Calculated properties

DFT (PBEsol) run on CaAu₂ (space group Imma) finished: lowest Γ-point phonon frequency excluding acoustic modes (imaginary reported as negative) = 41.84 cm-1
DFT (PBEsol) run on ordered TiP₀.₂₅Sb₀.₇₅ (space group Cmmm) finished: lowest Γ-point phonon frequency excluding acoustic modes (imaginary reported as negative) = 33.19 cm-1
DFT (r2SCAN) run on GaAl2As2Sb (space group Imm2), +1.2% biaxial strain in the (010) plane finished: lowest Γ-point phonon frequency excluding acoustic modes (imaginary reported as negative) = 72.40 cm-1, direction-averaged lattice contribution to the thermal conductivity at room temperature = 32.96 W m⁻¹ K⁻¹, direction-averaged lattice contribution to the thermal conductivity at room temperature with every element isotopically pure = 33.54 W m⁻¹ K⁻¹
DFT (r2SCAN) run on Ba₂N₂F (space group C2/c), (001) plane strained biaxially by +2% finished: lowest Γ-point phonon frequency excluding acoustic modes (imaginary reported as negative) = 57.88 cm-1
BEEF-vdW run on stannite AZTS, (001) plane strained biaxially by +1.5% finished: lowest Γ-point phonon frequency excluding acoustic modes (imaginary reported as negative) = 43.62 cm-1
PET-OMat-S+D3(BJ) (machine-learned potential) run on SrCdAsI (space group R3̄m), (0001) plane strained biaxially by +1% finished: lowest Γ-point phonon frequency excluding acoustic modes (imaginary reported as negative) = 27.60 cm-1
r2SCAN+D3(BJ) run on IrAsS (space group P2₁3), fixed IrSbS cell finished: lowest Γ-point phonon frequency excluding acoustic modes (imaginary reported as negative) = 110.9 cm-1, direction-averaged optical dielectric constant = 15.15, isotropically averaged refractive index n(λ → ∞) = 3.892, optical birefringence (extraordinary minus ordinary) = 0.000
GAM run on ScNiCoIn (space group F4̄3m) finished: lowest Γ-point phonon frequency excluding acoustic modes (imaginary reported as negative) = 172.9 cm-1
DFT (PBEsol) run on CaTiV2O8 (space group I-4m2), on the lattice of CaZrV2O8 (remark: doubtful: two programs disagree under PBEsol) finished: lowest Γ-point phonon frequency excluding acoustic modes (imaginary reported as negative) = -102.5 cm-1
DFT (PBEsol) run on CdSb2 (space group I4122), +1.5% biaxial strain in the (110) plane, other dimensions held finished: lowest Γ-point phonon frequency excluding acoustic modes (imaginary reported as negative) = 34.86 cm-1
BEEF-vdW run on Ni₂AuSn (space group Fm3̄m) finished: lowest Γ-point phonon frequency excluding acoustic modes (imaginary reported as negative) = 124.8 cm-1
DFT (PBEsol) run on TaCo₄Al₅ (space group P4/mmm) finished: lowest Γ-point phonon frequency excluding acoustic modes (imaginary reported as negative) = 83.63 cm-1, ρ_ab (phonon-limited, 300 K) = 10.48 uOhm cm, phonon resistivity ρ_ph parallel to c at room temperature = 12.96 uOhm cm, λ_ep = 0.106, conduction-electron mean free path at room temperature = 23.91 nm
hybrid DFT (HSE06) run on MgSc₂Ti (space group P4/mmm) finished: lowest Γ-point phonon frequency excluding acoustic modes (imaginary reported as negative) = 158.1 cm-1
DFT (PBEsol) run on Cu₂CdGeS₂Se₂ (space group Fmm2), (001) plane strained biaxially by -2.4% finished: lowest Γ-point phonon frequency excluding acoustic modes (imaginary reported as negative) = 48.64 cm-1
hybrid DFT (HSE06) run on Mo3Pd (space group Pm-3n) finished: lowest Γ-point phonon frequency excluding acoustic modes (imaginary reported as negative) = 100.1 cm-1
DFT (LDA) run on rock-salt PbSe (space group Fm-3m), +6.75% shear strain between [110] and [001] finished: lowest Γ-point phonon frequency excluding acoustic modes (imaginary reported as negative) = 54.14 cm-1
MACE-MPA-0 (machine-learned potential) run on LaIr2Ga2 (space group I4/mmm) finished: lowest Γ-point phonon frequency excluding acoustic modes (imaginary reported as negative) = 67.92 cm-1
DFT (r2SCAN) run on ZnSc₂HfO₆ (space group R3̄) finished: lowest Γ-point phonon frequency excluding acoustic modes (imaginary reported as negative) = 125.4 cm-1, direction-averaged optical dielectric constant = 4.159, isotropically averaged refractive index n(λ → ∞) = 2.039, optical birefringence (extraordinary minus ordinary) = -0.265
DFT (r2SCAN) run on MgHfPd₂ (space group Fm3̄m) finished: lowest Γ-point phonon frequency excluding acoustic modes (imaginary reported as negative) = 101.2 cm-1
DFT (PBEsol) run on BaZrN₂ (space group I4̄2d) finished: lowest Γ-point phonon frequency excluding acoustic modes (imaginary reported as negative) = 101.2 cm-1, direction-averaged optical dielectric constant = 6.995, isotropically averaged refractive index n(λ → ∞) = 2.645, optical birefringence (extraordinary minus ordinary) = -0.151
hybrid DFT (HSE06) run on ScZrRhCu (space group F4̄3m), at 12 gigapascals finished: lowest Γ-point phonon frequency excluding acoustic modes (imaginary reported as negative) = 104.6 cm-1
DFT (PBEsol) run on BaAuZn₂Ga (space group I4mm) finished: lowest Γ-point phonon frequency excluding acoustic modes (imaginary reported as negative) = 51.72 cm-1
PET-MAD-S 1.6 (machine-learned potential) run on Ra₂LaBiO₆ (space group R3̄) finished: lowest Γ-point phonon frequency excluding acoustic modes (imaginary reported as negative) = 50.87 cm-1
PET-OMat-S (machine-learned potential) run on Sc₃CoIn₂ (space group P4/mmm), (110) plane strained biaxially by -1.2% finished: lowest Γ-point phonon frequency excluding acoustic modes (imaginary reported as negative) = 73.17 cm-1
rVV10 run on Sn3VS7Te (space group P3m1) finished: lowest Γ-point phonon frequency excluding acoustic modes (imaginary reported as negative) = 18.26 cm-1
DFT (r2SCAN) run on cotunnite-type ZrO2 (space group Pnma) finished: lowest Γ-point phonon frequency excluding acoustic modes (imaginary reported as negative) = 112.3 cm-1, direction-averaged optical dielectric constant = 5.763, isotropically averaged refractive index n(λ → ∞) = 2.401 [experiment: ZrO2 (phase not stated): refractive index = 2.1 (at 633 nm); ZrO2 (tetragonal, P42/nmc): electronic permittivity = 4.9 (orientation average)]
DFT (r2SCAN) run on SrMg2Sb2O8 (space group R-3) finished: lowest Γ-point phonon frequency excluding acoustic modes (imaginary reported as negative) = -71.42 cm-1, direction-averaged optical dielectric constant = 3.419, isotropically averaged refractive index n(λ → ∞) = 1.849, optical birefringence (extraordinary minus ordinary) = -0.018
MACE-MPA-0 (machine-learned potential) run on Ca₂AuGa₃ (space group Cm), -1.6% [001] uniaxial strain finished: lowest Γ-point phonon frequency excluding acoustic modes (imaginary reported as negative) = 58.15 cm-1
PBEsol+D3(BJ) run on ordered Sr₀.₅Ca₀.₅S (space group R3̄m) finished: lowest Γ-point phonon frequency excluding acoustic modes (imaginary reported as negative) = 140.9 cm-1
DFT (r2SCAN) run on Ba₂MgAs₂ (space group Cmc2₁) finished: lowest Γ-point phonon frequency excluding acoustic modes (imaginary reported as negative) = 58.42 cm-1, direction-averaged lattice contribution to the thermal conductivity at room temperature = 1.884 W m⁻¹ K⁻¹, direction-averaged lattice contribution to the thermal conductivity at room temperature with every element isotopically pure = 1.893 W m⁻¹ K⁻¹
Stillinger-Weber (force field) run on Cd2Zn2SSe3 (space group R3m) finished: lowest Γ-point phonon frequency excluding acoustic modes (imaginary reported as negative) = 53.00 cm-1
DFT (r2SCAN) run on GeSi5 (space group Imm2), -2.25% uniaxial strain along [010] finished: lowest Γ-point phonon frequency excluding acoustic modes (imaginary reported as negative) = 122.6 cm-1, direction-averaged lattice contribution to the thermal conductivity at room temperature = 65.27 W m⁻¹ K⁻¹, direction-averaged lattice contribution to the thermal conductivity at room temperature with every element isotopically pure = 72.29 W m⁻¹ K⁻¹